Simulation summary

At the PBEsol level, Be2Cd4SeTe5 (P3m1) shows a cell volume (12 atoms) of 348.1 Å³ and a volume per atom of 29.01 Å³.
At the PBEsol level, cubic cesium lead trichloride shows a cell volume of 176.9 Å³ and a number of formula units Z of 1.